Simulation summary

Within PW91, Ni3Pd [Cmmm] (remark: another spin order may be lower) is found to have a magnetic moment of 2.33 μB per formula unit. Fe5MnPd4 [Cmmm] was studied in r2SCAN (remark: another spin order may be lower), where its net magnetic moment equals 20.25 μB/formula unit. Ag20Au15Ti [Pmm2] was studied in r2SCAN (remark: the magnetic order is undecided), where its total spin moment equals 1.69 μB/formula unit. Tl5Se2I [I4/mcm] was studied in HSE06+D3, where its total spin moment equals 0.00 μB/formula unit. CuAu-ordered silver indium sulfide was studied in r2SCAN+rVV10, where its total spin moment equals 0.00 μB per formula unit. As2Co2Tl [I4/mmm] was studied in r2SCAN, where its total spin moment per formula unit equals 0.00 μB. Ge4O14Sr3Zn3 [P1] was studied in MS2, where its magnetic moment equals 0.00 μB/formula unit. sodium monouranate (Na2UO4) [Fd-3m] was studied in r2SCANh, where its magnetic moment equals 0.00 μB/formula unit. Li2Cu2Co5O10 [P-3m1] was studied in r2SCAN (remark: the magnetic order is undecided), where its magnetic moment equals 0.00 μB/formula unit. Within HSE06, Li2N2Ti [P42/nnm] is found to have a total spin moment of 0.00 μB per formula unit. Within r2SCAN+rVV10, FeTaTe3 [P21/m] is found to have a total magnetic moment of 0.00 μB/formula unit. Within PW91, CoTa [Pm-3m] (remark: not the ground state) is found to have a total spin moment per formula unit of 1.58 μB.